{"compound": "Y5NbWO12", "space_group": "C2", "method": "DFT (r2SCAN)", "net magnetic moment [μB per formula unit]": 0.00}